1. PtPdGeSi in Cm, no. 8: LDA conventional cell volume (32 atoms) 482.2 Å³
2. Ca2NaSbO in P4/mmm, no. 123: LDA volume of the unit cell 100.0 Å³, number of formula units Z 1, volume per atom 20.00 Å³
3. Ti2NiPd5 in I4/mmm: PET-OMat-S (machine-learned potential) cell volume 233.5 Å³, number of formula units Z 2
4. Sc2RuHg3 in P4/mmm: r2SCAN volume of the conventional unit cell (6 atoms) 122.2 Å³